Simulation summary

A Ge-for-As substitution in rhombohedral ordered AlP0.75As0.25 [R3m] (substituted fraction x = 1/4) was studied in DFT (LDA) (remark: doubtful: it includes the strain energy of another functional's geometry), where its substitution energy equals 1.75 eV.
Within DFT-r2SCAN, a Cl-for-S substitution in a sheet of ordered Hf0.5Ti0.5SSe (substituted fraction x = 1/12) is found to have a substitution energy of -0.55 eV.
Within DFT-PBE, Br substituting for Se in Mg4SSeTe2 [Pm] (1 in 4) is found to have a substitution energy of 1.27 eV.
In substituting for La in LaLuF6 [P2/m] (1 in 4) was studied in DFT-r2SCAN (remark: doubtful), where its substitution energy equals 6.20 eV.
A Mn-for-Cu substitution (next to 2 Al, 4 Co and 8 Cu) in tetragonal CoCu2Al intermetallic [P4mm] (substituted fraction x = 1/16) was studied in DFT-PBEsol, where its substitution energy equals 0.06 eV.
Within PET-OMat-S (machine-learned potential), a Hf-for-Ti substitution (site 1 of 3) in monoclinic ordered Zr0.5Ti0.5N [Pm] (substituted fraction x = 1/6) is found to have a substitution energy of -0.22 eV.
An As-for-Te substitution in orthorhombic NaAlSTe [Pmm2] (substituted fraction x = 1/8) was studied in SevenNet-l3i5 (machine-learned potential), where its substitution energy equals 0.36 eV.
Within MACE-MPA-0 (machine-learned potential), Sb substituting for C (site 2 of 2) in GeC3O8 [C2] (1 in 6) is found to have a substitution energy of -1.50 eV.